DFT results

Formula; Space group; Method; Result
La2CdSnO6; P21/c; MACE-MPA-0+D3(BJ) (machine-learned potential); unit cell volume (Z = 2) 286.3 Å³
MoNi2Si2; #127; r2SCAN meta-GGA; unit cell volume (Z = 2) 118.3 Å³
SnMoS3Te; P3m1; rVV10; "unit cell volume (Z = 1) 143.7 Å³; volume per atom 23.95 Å³"
Na5AtBr4; #12; r2SCAN+rVV10; "unit cell volume 553.8 Å³; number of formula units Z 2"
rock-salt HgS; Fm-3m; r2SCAN meta-GGA; "unit cell volume 168.2 Å³; number of atoms in the cell 8; volume per atom 21.02 Å³"
AgIn2SbTe2; #119; PET-OMat-S (machine-learned potential); unit cell volume (12 atoms) 427.0 Å³
RhIr2; #139; DFT (PBEsol); "unit cell volume 83.21 Å³; number of formula units Z 2"
Na2SrMnBr6; #146; r2SCAN+U+rVV10; unit cell volume (hexagonal axes, Z = 3) 895.8 Å³
NiInSn; #216; r2SCAN meta-GGA; unit cell volume (12 atoms) 235.2 Å³
rhombohedral WS2; -; PBE+D3(BJ); "unit cell volume (hexagonal axes) 156.3 Å³; number of atoms in the cell 9"
Ta3W6As; P4/nmm; r2SCAN meta-GGA; "unit cell volume 331.6 Å³; number of atoms in the cell 20"
TiCu2Sn; #123; vdW-DF-cx; unit cell volume (4 atoms) 60.26 Å³